DFT results

Task: estimate the DFT (r2SCAN) result for monoclinic ZnCu2La2 (C2/c).
Answer: energy above hull 43 meV/atom, cohesive energy 3.63 eV/atom, states at Fermi level 0.83 per eV per atom, unenhanced Sommerfeld coefficient 9.80 mJ/(mol K²) and density 7.10 g/cm³

Q: What does DFT (r2SCAN) give for Au6SnSb2 (Fdd2)?
A: The energy above hull is 69 meV/atom, the cohesive energy is 3.19 eV/atom, the states at Fermi level is 0.32 per eV per atom, the unenhanced Sommerfeld coefficient is 6.84 mJ/(mol K²), the density is 13 g/cm³ and the formation energy with spin-orbit coupling is 0.025 eV/atom.